compound & space group & method & PBEsol Reuss bulk modulus KR at 300 K [GPa] \\
\hline
cobalt(IV) oxide & Pnnm, orthorhombic & PBEsol, Reuss's bound at 300 K & 212.5 \\